DFT results

At the r²SCAN level, MnAgZn (space group No. 62) shows a magnetic moment of 1.4 μ_B/atom.

At the GGA-PBE level, AuCd-type MoPt shows a magnetic moment of 0.0 μ_B/atom.

At the r²SCAN level, LiAl₃ (space group No. 194) shows a magnetic moment of 0.0 μ_B/atom.

At the HSEsol level, BaCu₂As₂ (space group No. 139) shows a magnetic moment of 0.0 μ_B/atom.

At the r2SCAN+rVV10 level, Sr4CrSe5 (space group P21/m) shows a magnetic moment of 0.0 μ_B/atom.

At the r²SCAN level, Ni₂AlP₂ (space group No. 139) shows a magnetic moment of 0.0 μ_B/atom.

According to r²SCAN, BaCu₂SnSe₄ (space group No. 23) has a magnetic moment of 0.0 μ_B/atom.

At the r2SCAN+U level, FeRuSb2O8 (space group Imm2) shows a magnetic moment of 0.0 μ_B/atom.

At the HSEsol level, Cu₂Mg₂Se₂S (space group No. 166) shows a magnetic moment of 0.0 μ_B/atom.

According to r²SCAN, CuPN₂ (space group No. 115) has a magnetic moment of 0.0 μ_B/atom.

According to GGA-PBE, NdCuOTe (space group No. 129) (remark: 4f moments left out) has a magnetic moment of 0.0 μ_B/atom.

According to r2SCAN+rVV10, Ca₂CdSb₂ (space group No. 36) has a magnetic moment of 0.0 μ_B/atom.

According to r²SCAN, HB₄O₅F₃ (space group No. 7) has a magnetic moment of 0.0 μ_B/atom.

At the r²SCAN level, LiBaLaWO₆ (space group No. 146) shows a magnetic moment of 0.0 μ_B/atom.

At the r²SCAN level, NiPd₂Te₂ (space group No. 72) shows a magnetic moment of 0.0 μ_B/atom.

According to r2SCAN+rVV10, HgReO4 (space group P-1) has a magnetic moment of 0.0 μ_B/atom.

According to r2SCAN+U, Bi2NiO6 (space group P42/mnm) has a magnetic moment of 0.0 μ_B/atom.

At the r²SCAN level, KHgSb (space group No. 194) shows a magnetic moment of 0.0 μ_B/atom.

At the GGA-PBEsol level, In2TeSe2 (space group Cc) shows a magnetic moment of 0.0 μ_B/atom.

According to r2SCAN+rVV10, SrLaAuPb (space group No. 216) has a magnetic moment of 0.0 μ_B/atom.

According to r2SCANh, BaZn(CO3)2 (space group P212121) has a magnetic moment of 0.0 μ_B/atom.

At the r2SCAN+rVV10 level, KTh₂Se₆ (space group No. 71) shows a magnetic moment of 0.0 μ_B/atom.

At the GGA-PBE level, VSe (space group No. 194) (with the lattice vectors of NiSe) shows a magnetic moment of 0.8 μ_B/atom.

At the r²SCAN level, KCoFeS₂ (space group No. 21) shows a magnetic moment of 0.0 μ_B/atom.

According to r2SCAN+rVV10, K₂NaPO₄ (space group No. 121) has a magnetic moment of 0.0 μ_B/atom.

At the GGA-PBEsol level, LaRu₃Si₂ (space group No. 191) shows a magnetic moment of 0.0 μ_B/atom.

According to r²SCAN, Li₂MgPb₃ (space group No. 123) has a magnetic moment of 0.0 μ_B/atom.

According to r2SCAN+rVV10, NbO₂F (space group No. 4) has a magnetic moment of 0.0 μ_B/atom.

At the r²SCAN level, AuPb2 (space group I4/mcm) shows a magnetic moment of 0.0 μ_B/atom.

At the r2SCAN+D3 level, OsC₂O₂I₃ (space group No. 8) shows a magnetic moment of 0.0 μ_B/atom.

At the r2SCANh level, ordered Ba₀.₂Sr₀.₈S (space group No. 166) shows a magnetic moment of 0.0 μ_B/atom.

According to GGA-PBE, full-Heusler ScAu₂Al has a magnetic moment of 0.0 μ_B/atom.